Computed values

B1 Cr1 O4 Sn1 (Pnma) (absolute temperature 600 K) was studied in r²SCAN+U, where its median mean free path of heat carriers equals 49 nm, its median vg (heat carriers) equals 3.2 km s⁻¹ and its median heat-carrier lifetime equals 14 ps. BaAg3In3 (Pmmn) was studied in DFT (r2SCAN), where its wavelength of the reflectance dip equals 520 nm and its reflectivity at the dip equals 59 %. Within r²SCAN+U, Na3CrF6 (P21/c) is found to have an rms displacement of Na along the a axis at 298 K of 0.123 angstrom, a root mean square displacement (RMSD) of Na along the crystallographic b axis at 298 K of 0.113 angstrom, an rms displacement of Na along c at 298 K of 0.139 angstrom, an rms displacement of Cr along the a axis at 298 K of 0.085 angstrom, a root mean square displacement (RMSD) of Cr along the crystallographic b axis at 298 K of 0.080 angstrom and an rms displacement of Cr along c at 298 K of 0.086 angstrom. the Cu/c-BN (110) metal-semiconductor junction was studied in r²SCAN with HSE06 band edges (remark: this method failed its lab check), where its φBn equals 2.67 eV and its φBp equals 3.11 eV. Within DFT-PBEsol, Ba5 O15 Sb4 (P3̄m1) is found to have a modulus of rigidity (Hill average) of 57.22 GPa, a Young's modulus (Voigt–Reuss–Hill average) of 146.7 GPa, an elastic stiffness coefficient c11 of 219.1 GPa, an elastic stiffness coefficient c12 of 74.49 GPa, an elastic stiffness coefficient c13 of 64.13 GPa and an elastic stiffness coefficient c33 of 172.4 GPa. Within DFT (r2SCAN), AuGaO2 (R-3m) is found to have a computed direct band gap of 2.10 eV and a computed band gap including spin-orbit coupling of 0.19 eV. S1 Se1 Sn1 Zn1 (P3m1) ((0001)-plane biaxial strain: +3%) was studied in r²SCAN+rVV10, where its hole conductivity effective mass (directional harmonic mean) equals 0.402 m_0 and its ⟨σ∥⟩ (tension positive) equals 3.117 GPa. Hf6 Ru1 Zn1 (I4/mmm) was studied in DFT (r2SCAN), where its Hf-5d N(EF) per eV per Hf atom equals 0.68, its Ru-4d N(EF) per eV per Ru atom equals 0.36 and its Zn-3d N(EF) per eV per Zn atom equals 0.008. Au1 La2 Pt4 Sn3 (P4̄m2) was studied in DFT (r2SCAN), where its La-5d N(EF) per eV per La atom equals 0.68, its La-4f N(EF) per eV per La atom equals 0.083, its Pt-5d N(EF) per eV per Pt atom equals 0.29, its Au-5d N(EF) per eV per Au atom equals 0.12, its Sn-5s N(EF) per eV per Sn atom equals 0.036 and its Sn-5p N(EF) per eV per Sn atom equals 0.48. Within DFT (r2SCAN), O5 Sr1 Ti2 (C2) is found to have a specific heat cv at 298 K of 0.577 J g⁻¹ K⁻¹. Within r²SCAN+rVV10, BaPd2SnBi (P21/m) is found to have an average Bader volume per Ba atom of 26.3 Å3, an average Bader volume per Pd atom of 23.6 Å3, an average Bader volume per Sn atom of 24.0 Å3 and an average Bader volume per Bi atom of 28.1 Å3. HgTe (mercury telluride) (P3₂21) was studied in r²SCAN with spin–orbit coupling (remark: The undoped crystal's own electrons and holes change the coefficient by 10 μV/K or more up to 10¹⁸ per cm³ at 600 K and up to 10¹⁹ at 900 K, and the second set's often at heavier doping and lower temperature too. Those values, of which some even have their sign reversed, hang on the gap, and on giving electrons and holes the same relaxation time. r2SCAN usually makes a gap too narrow. HSE06 gives these bands a gap of 0.89 eV), where its Seebeck coefficient S of the undoped material at 600 K equals -410 μV K⁻¹ and its Seebeck coefficient S of the undoped material at 900 K equals -292 μV K⁻¹. La7As5Te (Cmcm) was studied in r²SCAN+rVV10, where its average Bader volume per La atom equals 25.7 Å3, its average Bader volume per As atom equals 35.5 Å3 and its average Bader volume per Te atom equals 46.6 Å3. Within DFT (r2SCAN), Ge1 Mg1 Na2 O4 (Pc) is found to have an elastic modulus c44 of 44.2 GPa, an elastic modulus c55 of 44.9 GPa, an elastic modulus c66 of 26.2 GPa, an elastic modulus c15 of 0.1 GPa, an elastic modulus c25 of -1.0 GPa and an elastic modulus c35 of 0.2 GPa. Within DFT (r2SCAN), Ag1 Ni2 Zn9 (P4/mmm) is found to have a Ni-3d N(EF) per eV per Ni atom of 0.49, an Ag-4d N(EF) per eV per Ag atom of 0.027 and a Zn-3d N(EF) per eV per Zn atom of 0.006. Ni1 O6 Os1 Rb2 (P3̄m1) was studied in r²SCAN+U shifted to the HSE06 gap, where its static index of refraction (electronic only) equals 2.32, its ε∞ equals 5.39, its refractive index n (λ = 589 nm) equals 2.86, its birefringence Δn at long wavelengths equals 0.541, its birefringence Δn at 589 nm equals 1.139 and its threshold energy for direct absorption of 1 per micrometer equals 2.16 eV. A missing Cl atom (v_Cl) in C₂₁H₁₄BrClN₂ (P1̄) (host decomposition products as atomic reservoirs) was studied in r²SCAN+rVV10 with HSE06 band edges (remark: further charges may be stable), where its defect formation energy ΔHD,q (q = 0, EF = EV) equals 1.21 eV and its defect formation energy ΔHD,q (q = -1, EF = EV) equals 4.60 eV. Within DFT (r2SCAN), SrSb2O6 (P63/mcm) is found to have a band center of the strongest IR absorption of 533 cm^-1, an IR intensity of the most intense mode of 2250 km/mol, a total infrared absorption intensity of 5209 km/mol and a highest LO frequency of the IR-active modes of 695 cm^-1. C substituting for As (C_As) in As1 Cu1 Mg1 (P4/nmm) (at the defect's most favorable μ limit) was studied in r²SCAN with HSE06 band edges, where its defect formation energy ΔHD,q (q = 0, EF = EV) equals 3.44 eV and its defect formation energy ΔHD,q (q = -1, EF = EV) equals 3.45 eV. Within DFT (r2SCAN), PdAs₂ (palladium diarsenide) (Pnnm) is found to have a computed band gap Eg of 0.00 eV. Ce3 Pt5 Si1 (Imma) was studied in DFT (r2SCAN), where its average Bader charge of Ce equals 1.60 e, its average Bader charge of Pt equals -1.13 e and its average Bader charge of Si equals 0.85 e. Within DFT-PBEsol, Co1 Hf4 Ni3 Si4 (Pm) is found to have an electronic DOS in a window of about ±0.4 eV centered on the Fermi energy of 0.557 states/eV per atom. Within DFT (r2SCAN), Mn1 Sn2 Y6 (P6̄2m) is found to have a N(EF) of 0.59 per eV per atom. MnCoSi2 (P4/mmm) was studied in r²SCAN with spin–orbit coupling, where its orbital moment μL of Mn for spins parallel to the c axis equals 0.002 μ_B, its orbital moment μL of Co for spins parallel to the c axis equals 0.004 μ_B and its μ_orb of Mn (spins ∥ a) equals 0.004 μ_B. Cl4 Co1 Li1 Na1 (C2) was studied in hybrid DFT (HSE06), where its computed band gap Eg equals 4.50 eV. Ca2 Mg1 Rh1 Sr1 (P4/mmm) was studied in DFT (r2SCAN), where its electron count per formula unit in the interstitial region equals 0.25. Fe3 O8 Sr2 Y1 (P4/mmm) was studied in r²SCAN+U, where its maximum phonon wavenumber equals 774 cm^-1, its average phonon frequency ⟨ω⟩ equals 312 cm^-1, its Debye temp. (from avg. phonon frequency) equals 598 K, its width of the widest forbidden frequency range between phonon bands equals 0 cm^-1, its ZPVE equals 57.9 meV per atom and its specific heat cv at 298 K equals 0.506 J g⁻¹ K⁻¹. Ba6 O1 Pd2 (P2₁/c) was studied in DFT (r2SCAN), where its energy above the hull (EAH) equals 68 meV per atom, its energy of cohesion equals 3.44 eV/atom and its density equals 5.17 g/cm³. Within DFT (r2SCAN), Y2Ru2Ir3B4 (Fmmm) is found to have a CIELAB lightness L* of 75, a CIE 1976 a* coordinate of 1, a CIELAB yellow-blue coordinate b* of 0.00 and a CIELAB chroma C* of 1. Within DFT (r2SCAN), Ag1 La1 (Cmcm) is found to have an elastic modulus c44 of 10.5 GPa, an elastic modulus c55 of 20.6 GPa and an elastic modulus c66 of 3.2 GPa. Within DFT (r2SCAN), Rh1 Si3 Y1 (Cmmm) is found to have an imaginary part of the interband dielectric function at 0.5 eV of 51, an imaginary part of the interband dielectric function at 0.75 eV of 34, an imaginary part of the interband dielectric function at 1 eV of 23, an imaginary part of the interband dielectric function at 1.25 eV of 16, an imaginary part of the interband dielectric function at 1.5 eV of 15 and an imaginary part of the interband dielectric function at 2 eV of 12. C15 Laves phase CeIr₂ was studied in DFT (r2SCAN), where its density equals 15.98 g/cm³, its decomposition energy ΔEd (compound minus competing phases) equals -96 meV per atom and its energy of cohesion equals 6.90 eV/atom.